InGaO3 (R3c) | an optimally tuned hybrid (PBE-based, with a spin-orbit correction) | calculated Eg^dir − Eg (optimally tuned hybrid) 0.07 eV
O₁₂Si₃W₂ (Pbcn, no. 60) | an optimally tuned hybrid (PBE-based, with a spin-orbit correction) | calculated Eg^dir − Eg (optimally tuned hybrid) 0.08 eV